| crystal | space group | method | result |
|---|---|---|---|
| Sr₂SeO | #123 | GGA-PBEsol | cell volume 97.34 Å³; number of atoms in the cell 4 |
| AgCu2F8 | P21/c | r2SCAN meta-GGA | cell volume (22 atoms) 273.5 Å³ |